r²SCAN+rVV10 predicts that FrLaMnSe3 [Cmcm] has a shortest Mn–Se bond length of 2.49 Å, a shortest La–Se bond length of 3.00 Å and a shortest Fr–Se bond length of 3.72 Å. HSE06 + spin-orbit coupling gives holes in α-NbO2 [I41/a] (remark: The holes are so heavy that they may hop rather than move in bands, which the calculation assumes) an absolute Seebeck coefficient S(T = 900 K) at doping level N = 1e+18 cm⁻³ of 718 μV/K, an absolute Seebeck coefficient S(T = 900 K) at doping level N = 1e+19 cm⁻³ of 674 μV/K, an absolute Seebeck coefficient S(T = 900 K) at doping level N = 1e+20 cm⁻³ of 478 μV/K and an absolute Seebeck coefficient S(T = 900 K) at doping level N = 1e+21 cm⁻³ of 281 μV/K. r²SCAN+rVV10 shifted to the HSE06 gap predicts that TlPbSCl [P3m1, #156] has a calculated offset of the absorption onset above the band gap of 0.37 eV, a direct absorption edge (α = 10 μm⁻¹) of 2.98 eV, an absorption coefficient at 589 nm from direct transitions of 1.5 per μm and an ideal PCE at 0.5 μm absorber thickness (direct transitions only) of 18.9 %. r²SCAN + spin-orbit coupling predicts that VPt2Au [P4/mmm, #123] has an orbital moment of V for a-axis magnetisation of 0.049 μ_B. r²SCAN predicts that Pd8SnAs2 [C2/m] has a DOS at E_F of 0.38 per eV per atom. PBEsol gives ZrTaN2 [P-3m1, #164] a C13 of 159.3 GPa, a C33 of 651.4 GPa, a C44 of 187.9 GPa, a Poisson's ratio ν_H in the Hill approximation of 0.226, an aggregate compressional wave velocity V_P of 7.077 km/s and a transverse elastic wave velocity in the polycrystal of 4.213 km/s. r²SCAN+U gives KMnInF6 [P-31c] a Curie transition temperature of 0.44 K, a MFA critical temperature T_c of 0.58 K, a Curie–Weiss θ of 0.58 K, a magnon energy bandwidth of 0.083 meV, a spin stiffness D of 0.33 meV Å² and an exchange stiffness parameter of 0.00 pJ/m. r²SCAN predicts that Mg8In5Sn [I-4, #82] has an electronic density of states N(E_F) with SO coupling of 0.38 per eV per atom. HSE06 predicts that Ta2NbO8 [C2/m, #12] has a calculated bandgap of 3.7 eV. r²SCAN gives Ca2Zn3Ga [Cm] a reflectance (λ = 450 nm) of 60 %, a reflectance (λ = 550 nm) of 68 %, a reflectance (λ = 633 nm) of 63 % and a reflectance (λ = 650 nm) of 61 %. r²SCAN gives La2Rh3IrP4 [P-4m2, #115] a DOS at E_F of 0.49 per eV per atom. r²SCAN predicts that Rb2KRhH6 [Fm-3m, #225] has an average volume per atom of 16 Å^3/atom. SOGGA gives a two-dimensional crystal of Mn2SSe2 (parallel-stacked bilayer, Se on top of S) a calculated bandgap of 0.0 eV. r²SCAN gives NbRhGa [P63/mmc, #194] an optical absorption per unit volume of a small spherical particle in water between 400 and 700 nm of 10 μm²/μm³ and an optical absorption per unit volume of a small spherical particle in water between 700 and 1350 nm of 3.3 μm²/μm³. r²SCAN predicts that Y3Zn2Si4 [C2/m] has a bulk modulus of 97 GPa. HISS predicts that C2H4S2 [Pna21] (at 3 GPa) has a calculated smallest direct gap of 3.599 eV. TASK predicts that Gd4Pd3PtBi4 [P-43m] has a mean density of states in a window of roughly ±0.4 eV centred on E_F of 0.038 states/eV per atom, a spin polarization ratio near the Fermi energy of 6.64 % and a max. atomic spin moment m_s of 6.812 μ_B. HSE06 predicts that nickel thiogallate [C2/m, #12] ([010] axis strained uniaxially by -1.5%) has a net magnetic moment μ of 0.0 μB/atom. r²SCAN+rVV10 gives Ga replacing Co (site 4 of 4) in Co7Cu [R-3m, #166] (dopant: Ga, 3.57%) a mean density of states in a window of roughly ±0.4 eV centred on E_F of 0.737 states/eV per atom, a spin polarization ratio near the Fermi energy of -64.92 %, a net spin magnetic moment per cell of 48.77 μ_B and a max. atomic spin moment m_s of 1.927 μ_B. r²SCAN+D4 gives CsRbK2Cd4As4 [C2/m, #12] ([001] axis strained uniaxially by -1.2%) a calculated smallest direct gap of 0.161 eV. r²SCAN+rVV10 predicts that a (213)-oriented AgCuZnGeTe4 surface [I-4, #82] has a surface formation energy of 0.5 J/m². r²SCAN predicts that the (102) surface of HfZrO [P21/c] has a workfunction of 3.8 eV. derived from HSE06 and from an estimate of the branch point (r²SCAN+rVV10) predicts that Cd4TeSe3 [Pmm2, #25] has a shifted branch-point energy relative to the valence band maximum of 1.204 eV. r²SCAN+rVV10 with HSE06 band edges gives a S vacancy defect in BiInTeS2 [P21/m, #11] (lattice site 2e (0.9, 0.25, 0.57), growth environment where the defect forms most readily) (remark: further charges may be stable) a defect formation energy at the valence band maximum (q = +2) of -1.40 eV and a defect formation energy at the valence band maximum (q = 0) of 0.89 eV. r²SCAN predicts that Mg5InSn3 [P63/mcm] has an electronic density of states N(E_F) with SO coupling of 0.37 per eV per atom. vdW-DF-C09 predicts that alpha-LiBi has a formation energy per atom of -0.4 eV per atom. HSE06 + spin-orbit coupling predicts that holes in PbIF [P4/nmm] has an absolute Seebeck coefficient S(T = 900 K) at doping level N = 1e+18 cm⁻³ of 754 μV/K, an absolute Seebeck coefficient S(T = 900 K) at doping level N = 1e+19 cm⁻³ of 556 μV/K, an absolute Seebeck coefficient S(T = 900 K) at doping level N = 1e+20 cm⁻³ of 362 μV/K and an absolute Seebeck coefficient S(T = 900 K) at doping level N = 1e+21 cm⁻³ of 190 μV/K. r²SCAN+rVV10 predicts that Sr2AsBr [R-3m, #166] has a r2SCAN Boltzmann-transport lattice thermal conductivity κ_l along the best-conducting direction at room temperature of 2.46 W/(m K). r²SCAN+rVV10 with HSE06 band edges predicts that Ibam SiSe2(110) grown on I-42m Cu2ZnGeSe4(001) has a valence band offset ΔE_v (positive if lower in Cu2ZnGeSe4) of -1.96 eV and a conduction band offset ΔE_c (positive if lower in Cu2ZnGeSe4) of -0.10 eV. HSE06 predicts that BaCu4TiO(PO4)4 [P4212] has a calculated bandgap of 4.2 eV. r²SCAN predicts that a (012)-oriented Mo2SiO8 surface [P2/c, #13] has a valence band maximum below the vacuum level of 8.2 eV. r²SCAN gives Rh3Zn3Sb [R-3m, #166] an energy width ΔE of the hyperbolic window of 0.00 eV and an interband ε_2 averaged over 800–2500 nm of 34.